Simulation summary

formula  space group  method  Neel temperature without 4f moments [K]  mean field temperature without 4f moments [K]  Curie Weiss temperature without 4f moments [K]
MoSmBa2O6  P-1, No. 2  r²SCAN+U  30  55  -52